DFT results

compound; space group; functional; result
tetragonal K₅Rb₂O₂I₃; I4/mmm; r2SCAN+rVV10; "absolute value of eQV_zz/h at the oxygen nucleus 0.140 MHz; highest-frequency O NQR line 0.042 MHz"
trigonal Cu₂SrBaP₂; P3̄m1; r²SCAN; "absolute value of eQV_zz/h at the strontium nucleus 18.9 MHz; highest-frequency Sr NQR line 3.15 MHz; Cu-site V_zz 12.3 ×10²¹ V/m²; asymmetry parameter of the electric field gradient at Cu 0.00; absolute value of eQV_zz/h at the copper nucleus 65.5 MHz; highest-frequency Cu NQR line 32.7 MHz"
monoclinic RbSO₂F (rubidium fluorosulfite); P2₁/m; r²SCAN; "absolute value of eQV_zz/h at the sulfur nucleus 35.8 MHz; highest-frequency S NQR line 19.5 MHz; O-site V_zz 9.65 ×10²¹ V/m²; asymmetry parameter of the electric field gradient at O 0.63; absolute value of eQV_zz/h at the oxygen nucleus 5.97 MHz; highest-frequency O NQR line 1.68 MHz"
hexagonal Ga₃MnHf₂; P6₃/mmc; r²SCAN; "absolute value of eQV_zz/h at the manganese nucleus 7.14 MHz; highest-frequency Mn NQR line 1.97 MHz; Ga-site V_zz -6.61 ×10²¹ V/m²; asymmetry parameter of the electric field gradient at Ga 0.38; absolute value of eQV_zz/h at the gallium nucleus 27.3 MHz; highest-frequency Ga NQR line 14.0 MHz"